Compound & Symmetry & Method & Remark & Result \\
\hline
Hg3Te2Cl2 & I213, #199 & PBE & - & magnetic moment per formula unit 0.00 μB \\
CaScGe & P4/nmm, #129 & r2SCAN & - & magnetic moment 1.00 μB/formula unit \\
PbLa2S4 & I-42d, #122 & r2SCAN & - & total magnetic moment per formula unit 0.00 μB \\
AgCrS2 & C2/m & AM05 & - & total magnetic moment 0.00 μB/formula unit \\
LaFe2Al & R-3m, #166 & mBEEF & another spin order may be lower & total magnetic moment 3.50 μB per formula unit \\
HfZrFe7 & Cm, #8 & SCAN+rVV10 & another spin order may be lower & total spin moment 15.10 μB per formula unit \\
LaOs2B2C & I4/mmm, #139 & PBE & - & magnetic moment 0.00 μB per formula unit \\
Cs2In2As2O & C2/m, #12 & r2SCAN+rVV10 & - & magnetic moment per formula unit 0.00 μB \\
MnCo3 & Fm-3m, #225 & r2SCAN & - & total magnetic moment 9.10 μB per formula unit \\
CsLaZnTe3 & Cmcm, #63 & PBE & - & total magnetic moment per formula unit 0.00 μ_B \\
CaMn7O12 & Im-3 & HLE17 & not the ground state & magnetic moment per formula unit 27.0 μB \\
NaLi2ErI6 & C2 & r2SCAN+rVV10 & 4f moments left out & magnetic moment 0.00 μB/formula unit \\
RbCe2AgSe4 & Cmcm, #63 & r2SCAN+rVV10 & - & magnetic moment per formula unit 0.00 μB \\
kagome LuMn6Sn6 & - & RPBE & other calculations of this phase find no net moment & total magnetic moment 13.36 μB per formula unit \\
PtAuAl4 & P4/mmm, #123 & r2SCAN & - & total magnetic moment per formula unit 0.00 μ_B \\
tetragonal LaOF & P4/nmm & r2SCAN & - & total magnetic moment per formula unit 0.00 μB \\
Ba6IrAu & R3, #146 & r2SCAN & - & total spin moment 0.00 μB/formula unit \\
W7Mo2Ge & P-4m2 & r2SCAN & - & net moment 0.00 μB/formula unit \\
Ag32Zr8OSe31 & Cm, #8 & HSEsol & - & net moment per formula unit 0.00 μB \\
CePdP & P63/mmc, #194 & r2SCAN & other calculations of this phase find no net moment & net moment 1.01 μB/formula unit \\
URu2Si2 & I4/mmm & optB88-vdW & in its own antiferromagnetic order & total magnetic moment 0.00 μB per formula unit \\
Co2Al5 & P63/mmc, #194 & B3LYP & - & total spin moment per formula unit 0.00 μB \\
Ba3O & R-3, #148 & r2SCAN & the magnetic order is undecided & net magnetic moment 1.97 μB per formula unit \\
double perovskite Ba2InTaO6 & - & r2SCANh & - & magnetic moment per formula unit 0.00 μB \\
La2ThScNi2 & Pmm2, #25 & r2SCAN & - & total spin moment 0.67 μB/formula unit \\
Mn5GaSi & P4/nmm, #129 & r2SCAN & - & total magnetic moment per formula unit 0.00 μB \\
KNbW2Se6 & P-62m & r2SCAN+rVV10 & - & total magnetic moment 0.00 μB per formula unit \\
monoclinic BiMnO3 & C2/c, #15 & HSE06 & - & total magnetic moment per formula unit 4.0 μB \\
La2B5 & C2/c, #15 & r2SCAN & - & total magnetic moment 0.45 μB per formula unit \\
Fe2Ni2OsIr7 & Cmm2, #35 & LDA & another spin order may be lower & net magnetic moment 4.87 μB per formula unit \\
Pt2AuIn3Sn3 & P3m1, #156 & r2SCAN+rVV10 & - & net moment per formula unit 0.00 μB \\
HfOsAs & P31m, #157 & r2SCAN+rVV10 & - & net magnetic moment 0.00 μB/formula unit \\